TbInS3 (Cmcm)
functional: r2SCAN
volume of the conventional unit cell: 427.0 Å³
number of atoms in the cell: 20

Pd3Se (Cmcm)
functional: r2SCAN
volume of the conventional unit cell (Z = 4): 266.6 Å³

Ni3InPbS2 (R-3m)
functional: r2SCAN
volume of the conventional unit cell (hexagonal axes): 353.6 Å³
number of atoms in the cell: 21

CoNi (R-3m)
functional: optB86b-vdW
volume of the conventional unit cell (hexagonal axes, 6 atoms): 63.46 Å³

Bi4Nb10WTcO36 (P-1)
functional: r2SCANh
volume of the conventional unit cell (Z = 1): 662.5 Å³
volume per atom: 12.74 Å³

Rb3As9P2 (Pbcn)
functional: r2SCAN+rVV10
volume of the conventional unit cell: 1785 Å³
number of atoms in the cell: 56
volume per atom: 31.88 Å³

BiMnO3 (C2/c)
functional: r2SCAN+rVV10
volume of the conventional unit cell (Z = 8): 480.4 Å³

Ag8Bi7GaF32 (C2/m)
functional: r2SCAN0
volume of the conventional unit cell: 1436 Å³
number of formula units Z: 2
volume per atom: 14.96 Å³

In2Al2S3Se (Pm)
functional: PBEsol
volume of the conventional unit cell: 177.3 Å³
number of formula units Z: 1

CoAg2Cu3 (P-3m1)
functional: r2SCAN
volume of the conventional unit cell (6 atoms): 81.00 Å³

Co4Pt2TiNiAl8 (Imm2)
functional: PET-MAD-S 1.6 (machine-learned potential)
volume of the conventional unit cell (32 atoms): 411.9 Å³
volume per atom: 12.87 Å³

TaPd5 (Cmmm)
functional: r2SCAN
volume of the conventional unit cell (Z = 2): 182.0 Å³